Simulation summary

formula  symmetry  case  method  remark  result
rock-salt TbAs  -  -  r2SCAN  -  room-temperature resistivity 32.0 micro-ohm cm
FePt2Ni  P4/mmm  -1.5% biaxial strain in the (001) plane  LDA  -  calculated Eg 0.00 eV
MnCo2Sb  Cmcm, orthorhombic  -  r2SCAN  -  formation energy per atom -0.08 eV per atom
Ba3Sb2O(110) surface  Pbam, orthorhombic  Ba-terminated, with Ba and Sb beneath, from the bulk band edges  r2SCAN+rVV10  -  E_vac − E_CBM 2.10 eV
Hf2Fe2Ca3SiO12  I4_1/acd, tetragonal  -  r2SCAN+U  -  largest atomic magnetic moment 3.78 Bohr magnetons; μ0M 0.00 T; E(lowest non-FM order) − E(FM) -14 meV per magnetic atom
SbO5As  P2_12_12_1, orthorhombic  -  r2SCAN  signs depend on the cell's orientation  second-order NLO tensor element d14 0.43 pm/V
Rb3PaPu3S8  R-3m  -  r2SCAN+rVV10  -  n-type DOS effective mass 18 m_e; effective density of states at the conduction band edge at 300 K 1.9e+21 per cm³; E(next same-spin CB) − E(lowest CB) 0.01 eV; ΔE from CBM to opposite-spin CBM 0.83 eV; effective mass (holes) 22 m_e; density of states effective mass of holes 5.5 m_e
PbRb2O3  Cmc2_1, orthorhombic  -  r2SCAN  -  average phonon frequency of the Rb atoms 83 cm-1; average phonon frequency of the Pb atoms 126 cm-1; average phonon frequency of the O atoms 327 cm-1